Simulation summary

compound & symmetry & functional & color coordinate L* & CIELAB a* & b* (CIELAB color) & C*$_{ab}$ \\
\hline
TiPdIn2 & P4/mmm & r2SCAN meta-GGA & 72 & 1 & 0.00 & 1 \\
La$_4$YGa$_5$ intermetallic & P4/mmm, tetragonal & r2SCAN meta-GGA & 83 & -1 & 0.00 & 1 \\
lanthanum copper sulfide (La$_3$Cu$_2$S$_6$) & I4/mmm, tetragonal & r2SCAN meta-GGA & 57 & -1 & -6 & 7 \\
hafnium nickel silicide (HfNi$_6$Si$_4$) & P-6m2, hexagonal & r2SCAN meta-GGA & 74 & 1 & 2 & 2 \\
Sr$_2$Pt$_2$Cd intermetallic & Immm, orthorhombic & r2SCAN meta-GGA & 71 & -3 & 1 & 3 \\
FeNiRhZn intermetallic & F-43m, cubic & r2SCAN meta-GGA & 81 & -2 & -6 & 6 \\
indium telluride (In$_3$Te) & Imm2, orthorhombic & r²SCAN+rVV10 & 87 & -2 & 0.00 & 2 \\
Sc$_3$Ir$_3$Ge$_2$B & P-62m, hexagonal & r2SCAN meta-GGA & 76 & 1 & 11 & 11 \\
La$_3$CoBi intermetallic & I4/mcm, tetragonal & r²SCAN+rVV10 & 72 & -2 & -2 & 3 \\
Zr$_2$Pd$_2$Ga$_3$ intermetallic & C2/m, monoclinic & r2SCAN meta-GGA & 77 & 1 & 5 & 5 \\
LaAgAl intermetallic & Imm2, orthorhombic & r2SCAN meta-GGA & 80 & 0.00 & 1 & 1 \\
BaSc2Sb2O & P4/mmm & r²SCAN+rVV10 & 66 & -2 & -3 & 4 \\
TiMoRh$_6$ intermetallic & P4/mmm, tetragonal & r2SCAN meta-GGA & 87 & 0.00 & -2 & 2 \\
Y$_2$CuZn intermetallic & P4/mmm, tetragonal & r2SCAN meta-GGA & 72 & 2 & 6 & 6 \\
copper nickel cobalt selenide (CuNiCo$_4$Se$_8$) & F-43m, cubic & r2SCAN meta-GGA & 75 & -1 & 4 & 4 \\
tantalum niobium carbide (TaNb$_5$C$_6$) & C2/m, monoclinic & r2SCAN meta-GGA & 72 & 3 & 13 & 13 \\
MgZrTi intermetallic & P4/nmm, tetragonal & r2SCAN meta-GGA & 83 & 0.00 & 1 & 1 \\
strontium gold arsenide (SrAu$_2$As$_4$) & Fddd, orthorhombic & r²SCAN+rVV10 & 73 & -1 & -2 & 3 \\
magnesium nickel silicide (Mg$_3$Ni$_2$Si$_3$) & Cmcm, orthorhombic & r2SCAN meta-GGA & 77 & 5 & 4 & 6 \\
lanthanum platinum silicide (La$_3$Pt$_4$Si$_4$) & Immm, orthorhombic & r2SCAN meta-GGA & 69 & 8 & 5 & 9 \\
Ce$_2$Zn$_5$Sn intermetallic & Cmcm, orthorhombic & r2SCAN meta-GGA & 76 & 2 & 3 & 4 \\
NbPd6Te & P4/mmm & r2SCAN meta-GGA & 81 & 0.00 & 3 & 3 \\
lanthanum gallium silicide (LaGaSi) & I4$_1$md, tetragonal & r2SCAN meta-GGA & 73 & 5 & 2 & 5 \\
BaPt$_2$SbAs & P2$_1$/m, monoclinic & r2SCAN meta-GGA & 74 & 4 & 17 & 18 \\